First-principles data

calcium bismuth hafnium oxide CaBi2HfO6 (space group R3), holes in the valence band
functional: r2SCAN + spin-orbit coupling
remark: The holes are so heavy that they may hop rather than move in bands, which the calculation assumes
thermoelectric power (TEP) at 600 K with doping of 1e+18 per cubic centimetre: 829 uV/K
thermoelectric power (TEP) at 600 K with doping of 1e+19 per cubic centimetre: 631 uV/K
thermoelectric power (TEP) at 600 K with doping of 1e+20 per cubic centimetre: 432 uV/K
thermoelectric power (TEP) at 600 K with doping of 1e+21 per cubic centimetre: 232 uV/K

Ta-Co-Ni-Al compound TaCoNi2Al4 (space group P4/mmm)
functional: r²SCAN
density of states within about 0.2 eV of the Fermi energy: 0.371 states/eV per atom
spin polarization P close to the Fermi level: -12.28 %
maximum local spin moment: 1.321 μ_B

NdPt2(110) (Fd-3m)/GeO2(10-10) (P3_121) contact, coincidence cell 2
functional: r2SCAN+rVV10 with HSE06 band edges
remark: this method failed a lab check: a barrier's change between two metals on one substrate; 4f levels left out
n-type SBH: 1.26 eV
p-type SBH: 4.18 eV

ordered RbYSe1.5S0.5 (space group P3m1)
functional: HSE
calculated direct gap E_g^dir: 3.61 eV
calculated E_gap with SO coupling: 2.61 eV
calculated E_g^dir (with SOC): 3.54 eV

Ta2Te2Se (space group C2/m), ultrathin sheet, 1-layer-thick film
functional: rVV10
cleaving energy: 0.48 J m-2

BaSnGe3O9 (space group P-6c2)
functional: r²SCAN
NLO coefficient d_powder: 0.19 pm/V
maximum SHG coefficient d for parallel pump and harmonic polarizations: 0.28 pm/V
Miller δ: 0.023 pm/V

HfSnS3 (space group Pnma), holes
functional: HSE06 + spin-orbit coupling
max. power factor/τ (T = 300 K): 5.4 ×10¹⁰ W/(m K² s)
max. power factor/τ (T = 600 K): 12 ×10¹⁰ W/(m K² s)
max. power factor/τ (T = 900 K): 18 ×10¹⁰ W/(m K² s)

CaFeRuSi2 (space group I-4m2)
functional: r²SCAN
unscreened free-electron (Drude) plasma energy: 3.82 eV
smallest principal Drude plasma energy ħω_p: 3.59 eV
first (lowest) plasmon energy: 17.39 eV
α_s (opaque sample): 49 %
visible light transmittance of a 10 nm film: 27 %
width of the hyperbolic frequency range: 0.00 eV

Cu2SiSe2S (space group Cmc2_1), at a temperature of 300 K
functional: r²SCAN
cubic anharmonic force as a percentage of the harmonic force at classical thermal displacements: 22
percentage contribution of four-phonon processes to the scattering of heat-carrying phonons: 13
coherences' conductivity κ_C as a percentage of total lattice thermal conductivity: 3

ordered Mg0.5Cd0.5S0.5Te0.5 (space group Amm2)
functional: r²SCAN
remark: doubtful: it relaxed to a cell whose proportions differ from the given one's by over 8%
density of states within about 0.2 eV of the Fermi energy: 0.069 states/eV per atom

rubidium silver iron chloride RbAgFe2Cl8 (space group C2/m)
functional: r2SCAN+U+rVV10
Weiss constant θ: -31 K

barium iridium oxide Ba2IrO4 (space group I4/mmm), Ba/Ir site exchange, charge: 0
functional: r²SCAN
remark: ends as another defect, in which an exchanged atom lies far from the site that it was given
formation energy of a close antisite pair: 5.79 eV